At the r2SCAN level, Zr7In3 [C2/m] (remark: metallic, and in good metals electrons carry most of the heat) shows a Pugh's ratio B/G of 2.40, a longitudinal sound velocity of 4.56 km/s, a shear wave velocity of 2.36 km/s, an average elastic wave velocity vm of 2.64 km/s, a ΘD of 280 K and a minimum lattice thermal conductivity of 0.65 W/(m·K).
At the r2SCAN level, Sr3YPt8 [R3m] shows a DOS at the Fermi level (SOC included) of 0.85 per eV per atom.
According to r2SCAN, BaCdO2 [Pnma] has a net spin moment of 0.00 μB per atom.
At the r2SCAN + SOC level, LaGaO2S [P4mm] shows a spin-orbit-induced spin splitting in the valence band of 0.00 meV and a SOC-induced conduction-band spin splitting of 0.00 meV.